Calculated properties

orthorhombic intermetallic RuPt3 in No. 47
functional: r2SCAN+rVV10
unit-cell volume (4 atoms): 58.64 Å³
volume per atom: 14.66 Å³

monoclinic GeTaTe6 in No. 12
functional: r2SCAN+rVV10
unit-cell volume (Z = 4): 935.0 Å³

hexagonal gold zinc arsenide AuZnAs in No. 186
functional: WC
unit-cell volume: 121.1 Å³
number of formula units Z: 2
volume per atom: 20.18 Å³

monoclinic MgZn3Si2O8 in No. 8
functional: r2SCAN meta-GGA
unit-cell volume: 248.8 Å³
number of atoms in the cell: 28

PtAg3 in R-3m
functional: r2SCAN meta-GGA
unit-cell volume (hexagonal axes, 12 atoms): 198.4 Å³
volume per atom: 16.53 Å³

AuS2Cl2 in P-1
functional: r2SCAN+rVV10
unit-cell volume (Z = 2): 251.7 Å³

rhombohedral intermetallic Mg8Ag6In in No. 148
functional: r2SCAN meta-GGA
unit-cell volume (hexagonal axes, 45 atoms): 942.3 Å³
volume per atom: 20.94 Å³

monoclinic CsRb(SH)(SeH) in No. 11
functional: r2SCAN+rVV10
unit-cell volume: 349.3 Å³
number of atoms in the cell: 12

tetragonal intermetallic Ti2ZrCo3 in No. 123
functional: MACE-MPA-0 (machine-learned potential)
unit-cell volume (Z = 1): 84.78 Å³
volume per atom: 14.13 Å³

ZrPtZnIn in F-43m
functional: DFT (PBEsol)
unit-cell volume: 280.6 Å³
number of formula units Z: 4

rhombohedral Cu3Tl2SeS in No. 160
functional: BEEF-vdW
unit-cell volume (hexagonal axes, 21 atoms): 483.1 Å³

Sc4As3Se in Cmmm
functional: PET-MAD-S 1.6 (machine-learned potential)
unit-cell volume (Z = 2): 328.2 Å³